Simulation summary

| formula | symmetry | theory | other spins edge below the valence band top [eV] | other spins edge above the conduction band bottom [eV] |
|---|---|---|---|---|
| C20H32Cl2CuN4O12 | P-1 | r²SCAN+rVV10 | 0.12 | 0.36 |
| C22H22CoN8O6S2 | P-1 | r²SCAN+rVV10 | 0.18 | 0.11 |
| EuGe2O7Y | C2 | r²SCAN | 0.45 | 3.69 |
| Na2O9P2SrV | Pnma | r²SCAN+U | 1.05 | 0.77 |
| Mn2O7Zn3 | Cmc21 | r²SCAN+U | 0.08 | 1.54 |
| LaO20Zr9 | P1 | r²SCAN | 0.02 | 3.11 |
| SrMoF7 | P21 | r²SCAN+U | 2.16 | 0.65 |
| Br4PuTl | C2/m | r²SCAN+rVV10 | 1.01 | 1.67 |